DFT results

Q: What does r2SCAN give for ZrNiAl-type TbPdAl(10$\bar{1}$0) (Tb termination above Pd)?
A: The outer atoms move out from slab middle (Tb) is -0.18 Å.

Q: What does r2SCAN give for monoclinic Na$_3$GaB$_4$O$_9$(100) (space group No. 11) (Na termination above 2 O)?
A: The outer atoms move out from slab middle (Na) is -0.01 Å.

Q: What does r2SCAN give for tetragonal Hf$_2$CuSb$_3$(110) (space group No. 115) (a half layer of Hf$_2$Sb$_2$ termination above CuSb)?
A: The outer atoms move out from slab middle (Hf) is -1.78 Å and the outer atoms move out from slab middle (Sb) is -0.43 Å.

Task: estimate the r2SCAN result for tetragonal Tb$_3$Al$_2$(100) (space group No. 136) (a half layer of Tb termination above 2 Al).
Answer: outer atoms move out from slab middle (Tb) -0.29 Å

Task: estimate the r²SCAN+rVV10 result for orthorhombic Cu$_2$CdSiTe$_2$Se$_2$(010) (space group No. 42) (a half layer of Cu termination above Te).
Answer: outer atoms move out from slab middle (Cu) -0.86 Å

Q: What does r²SCAN+U give for the (001) surface of Ag2VF6 (space group P42/mnm) (ending in Ag over 2 F)?
A: The outer atoms move out from slab middle (Ag) is -0.26 Å.

Q: What does r2SCAN give for tetragonal SrNi$_2$Ge$_2$(101) (space group No. 139) (Ge termination above Ni)?
A: The outer atoms move out from slab middle (Ge) is 0.01 Å.

Task: estimate the r2SCAN result for orthorhombic Y$_2$Ni$_2$Au(010) (space group No. 65) (a half layer of Au termination above Y).
Answer: outer atoms move out from slab middle (Au) -0.21 Å